{"formula": "MnAs/ZnO(0001) metal-semiconductor junction", "xc": "r²SCAN with HSE06 band edges", "remark": "this method failed its lab check", "hole barrier height [eV]": 2.37}
{"formula": "Y₃O₄Cl", "sg": "#63", "xc": "DFT (r2SCAN)", "Y-projected mean phonon frequency [cm^-1]": 198, "O-projected mean phonon frequency [cm^-1]": 419, "Cl-projected mean phonon frequency [cm^-1]": 112}
{"formula": "MgCrAu6", "sg": "P4/mmm", "xc": "r²SCAN with spin–orbit coupling", "μ_orb of Cr (spins ∥ c) [Bohr magnetons]": -0.040}
{"formula": "La₃ONS₂", "sg": "#12", "case": "point defect C_N", "xc": "r²SCAN with HSE06 band edges", "(2+/+) CTL above the VBM [eV]": 0.77, "(2+/+) CTL below the CBM [eV]": 2.16, "(+/0) CTL above the VBM [eV]": 1.13, "(+/0) CTL below the CBM [eV]": 1.79, "(0/-) CTL above the VBM [eV]": 1.85, "(0/-) CTL below the CBM [eV]": 1.08}
{"formula": "GdK₃Br₃Cl₃", "sg": "#146", "xc": "r²SCAN+rVV10", "G [GPa]": 5.3, "E [GPa]": 14.4, "lateral contraction ratio ν": 0.35, "calculated density [g/cm3]": 2.99, "B [GPa]": 14.9, "elastic anisotropy index Aᵁ": 0.96}
{"formula": "CaMg5Sn2", "sg": "Immm", "xc": "DFT (r2SCAN)", "ε2^inter(3 eV)": 17, "ε2^inter(5 eV)": 3.0}
{"formula": "PbSrF₆", "sg": "#225", "xc": "DFT (r2SCAN)", "E_hull [meV per atom]": 33, "cohesive energy Ec [eV per atom]": 4.14, "calculated density [g/cm3]": 3.79, "formation energy with SOC [eV per atom]": -2.866}
{"formula": "Mo₃VTi", "sg": "#63", "xc": "DFT (r2SCAN)", "principal EFG component Vzz at the Ti site [×10²¹ V/m²]": -0.78, "(Vxx − Vyy)/Vzz at the Ti site": 0.28, "unsigned quadrupole coupling constant (QCC) of Ti [MHz]": 4.66, "highest zero-field quadrupole resonance frequency of the Ti nuclei [MHz]": 0.991, "principal EFG component Vzz at the V site [×10²¹ V/m²]": -0.67, "(Vxx − Vyy)/Vzz at the V site": 0.54}
{"formula": "AgPd4Sn", "sg": "F-43m", "xc": "SevenNet-l3i5 (machine-learned potential)", "minimum optical phonon frequency ω_min at the Γ point (imaginary modes negative) [cm^-1]": -74.97}
{"formula": "Cr₃CoNa₄O₈", "sg": "#12", "xc": "r²SCAN+U", "ΔEf [eV per atom]": -2.08}
{"formula": "GeNbSe₆", "sg": "#2", "xc": "r²SCAN+rVV10", "net magnetization [μ_B/atom]": 0.00}
{"formula": "pyrite-type OsS₂", "sg": "#205", "xc": "DFT (r2SCAN)", "electron effective mass [mₑ]": 0.27}
{"formula": "Sn₃Mg₂S₃Se₂", "sg": "#166", "xc": "optB88-vdW", "ΔEf [eV per atom]": -0.90}
{"formula": "Sn₄Ir₆La", "sg": "#187", "case": "neutral point defect V_Sn (9-fold site), 33 atoms per supercell, pure elements as reference", "xc": "hybrid DFT (HSE06)", "remark": "doubtful: it includes the strain energy of another functional's geometry", "energy of formation [eV]": 2.87}
{"formula": "CaMoO3", "sg": "C2/c", "xc": "hybrid DFT (HSE06)", "computed smallest direct gap [eV]": 1.33}
{"formula": "BaMgPt2Zn", "sg": "I-4m2", "xc": "DFT (PBEsol)", "minimum optical phonon frequency ω_min at the Γ point (imaginary modes negative) [cm^-1]": 76.09, "phonon-limited in-plane resistivity ρab at 300 K [μΩ-cm]": 19.01, "ρph(300 K) along c [μΩ-cm]": 17.36, "λe-ph": 0.245, "electron mean free path (EMFP) at 300 K [nm]": 11.84}
{"formula": "Zn₃Co₂Hf₃", "sg": "#189", "xc": "DFT (r2SCAN)", "unsigned quadrupole coupling constant (QCC) of Co [MHz]": 65.2, "highest zero-field quadrupole resonance frequency of the Co nuclei [MHz]": 14.0, "principal EFG component Vzz at the Zn site [×10²¹ V/m²]": -4.61, "(Vxx − Vyy)/Vzz at the Zn site": 0.87, "unsigned quadrupole coupling constant (QCC) of Zn [MHz]": 13.6, "highest zero-field quadrupole resonance frequency of the Zn nuclei [MHz]": 3.67}
{"formula": "Al₂ZnMg₆", "sg": "#189", "xc": "DFT (r2SCAN)", "unsigned quadrupole coupling constant (QCC) of Al [MHz]": 7.49, "highest zero-field quadrupole resonance frequency of the Al nuclei [MHz]": 2.25}
{"formula": "BeP₂", "sg": "#15", "xc": "HSE06 with spin–orbit coupling", "intrinsic Seebeck coefficient at 900 K with DOS scattering [uV/K]": 233}
{"formula": "inverse spinel Fe₂CoO₄", "sg": "#74", "xc": "r²SCAN+U", "net magnetization [μ_B/atom]": 0.43, "experiment": "Fe2CoO4 (inverse spinel, Fd-3m): saturation moment per atom 0.529 μB (extrapolated to 0 K)"}
{"formula": "MgFe5As6", "sg": "P21/m", "xc": "DFT (r2SCAN)", "maximum atomic magnetic moment μ_max [Bohr magnetons]": 2.58, "μ0M [T]": 0.00, "abs((N_↑ − N_↓)/(N_↑ + N_↓)) at EF [%]": 0.00, "energetic preference for ferromagnetism over the lowest-lying alternative ordering [meV per magnetic atom]": -61}
{"formula": "NaKS", "sg": "#62", "xc": "DFT (r2SCAN)", "minimum optical phonon frequency ω_min at the Γ point (imaginary modes negative) [cm^-1]": -91.65}
{"formula": "Cu₃Pt₉B₅", "sg": "#189", "xc": "HSE06 with spin–orbit coupling", "Seebeck coefficient Sa of the undoped material at 300 K [uV/K]": -3, "Seebeck coefficient Sa of the undoped material at 600 K [uV/K]": -11, "Seebeck coefficient Sa of the undoped material at 900 K [uV/K]": -17, "intrinsic Seebeck coefficient along the c axis at 300 K [uV/K]": -15, "intrinsic Seebeck coefficient along the c axis at 600 K [uV/K]": -22, "intrinsic Seebeck coefficient along the c axis at 900 K [uV/K]": -24}
{"formula": "NiYbC₂", "sg": "#38", "xc": "DFT (r2SCAN)", "Drude plasma frequency [eV]": 2.33, "√⟨v_F²⟩ [×10⁵ m/s]": 1.31, "product of resistivity and mean free path [×10⁻¹⁶ Ω m²]": 20.1, "minimum plasma frequency [eV]": 1.06, "maximum Drude plasma frequency [eV]": 3.16, "ρλ product along the best axis [×10⁻¹⁶ Ω m²]": 12.9}
{"formula": "Ti5Cu6Al", "sg": "Immm", "xc": "optB88-vdW", "electronic DOS in a window of about ±0.4 eV centered on the Fermi energy [states/eV per atom]": 0.932, "spin polarization near EF [%]": 7.20, "highest spin moment of any atom [Bohr magnetons]": 0.828}
{"formula": "NiBi₂GeO₆", "sg": "#146", "xc": "r²SCAN+U", "mean local plus induced spin moment per Ni atom [Bohr magnetons]": 2}
{"formula": "K2OsBr6", "sg": "I4/mmm", "xc": "hybrid DFT (HSE06)", "computed bandgap energy [eV]": 1.38}
{"formula": "SnPd₆Ca₂", "sg": "#12", "xc": "hybrid DFT (HSE06)", "computed bandgap energy [eV]": 0.00}
{"formula": "Ti₃Zn₂O₈", "sg": "#12", "xc": "DFT (r2SCAN)", "principal EFG component Vzz at the Zn site [×10²¹ V/m²]": 3.75, "(Vxx − Vyy)/Vzz at the Zn site": 0.20, "unsigned quadrupole coupling constant (QCC) of Zn [MHz]": 11.1, "highest zero-field quadrupole resonance frequency of the Zn nuclei [MHz]": 3.29}
{"formula": "amorphous Al88La12 oxide", "xc": "r²SCAN+rVV10", "remark": "a learned potential made the glass", "mass density (ρ) [g/cm3]": 3.650, "E [GPa]": 133.074, "mean number of nearest neighbours around a cation": 4.825, "average bond length [angstrom]": 1.930, "formation energy E_f [eV per atom]": -3.297}
{"formula": "wurtzite ZnSe", "sg": "#186", "case": "+0.5% [112̄0] uniaxial strain", "xc": "PBEsol+U", "static relative permittivity": 9.8, "experiment": "unstrained ZnSe (F-43m): static permittivity 9.2 (300 K)"}
{"formula": "Sn₂In₂Ag", "sg": "#42", "xc": "DFT (PBEsol)", "electronic DOS in a window of about ±0.4 eV centered on the Fermi energy [states/eV per atom]": 0.444}